First-principles data

Co2Ti3Sb(PO4)6 [P1] by r²SCAN+U → elastic stiffness C44 44.8 GPa, elastic stiffness C55 44.9 GPa, elastic stiffness C66 48.8 GPa, elastic stiffness C14 3.0 GPa, elastic stiffness C15 -5.5 GPa, elastic stiffness C16 -5.6 GPa
tetragonal SrMg2Sn2O7 [No. 139] by r²SCAN → elastic stiffness C11 304 GPa, elastic stiffness C12 107 GPa, elastic stiffness C13 88.3 GPa, elastic stiffness C33 247 GPa, elastic stiffness C44 83.9 GPa, elastic stiffness C66 103 GPa
monoclinic AgAu2Zn6 [No. 12] by r²SCAN (remark: elastically unstable) → elastic stiffness C11 172 GPa, elastic stiffness C12 95.7 GPa, elastic stiffness C13 74.2 GPa, elastic stiffness C22 135 GPa, elastic stiffness C23 84.3 GPa, elastic stiffness C33 184 GPa
tetragonal MgFeGe [No. 129] by r²SCAN → elastic stiffness C11 128 GPa, elastic stiffness C12 80.0 GPa, elastic stiffness C13 51.7 GPa, elastic stiffness C33 160 GPa, elastic stiffness C44 47.8 GPa, elastic stiffness C66 74.0 GPa
rhombohedral Sc2Pt6B [No. 166] by r²SCAN → elastic stiffness C11 335 GPa, elastic stiffness C12 168 GPa, elastic stiffness C13 164 GPa, elastic stiffness C33 270 GPa, elastic stiffness C44 10.4 GPa, elastic stiffness C14 -24.6 GPa
hexagonal Zn2Sn3O8 [No. 186] by r²SCAN → elastic stiffness C11 307 GPa, elastic stiffness C12 131 GPa, elastic stiffness C13 85.0 GPa, elastic stiffness C33 153 GPa, elastic stiffness C44 29.6 GPa
orthorhombic Sc6Ru5 [No. 71] by r²SCAN → elastic stiffness C44 19.5 GPa, elastic stiffness C55 74.6 GPa, elastic stiffness C66 19.3 GPa
monoclinic CaAgNiF6 [No. 15] by r²SCAN+U → elastic stiffness C46 -2.6 GPa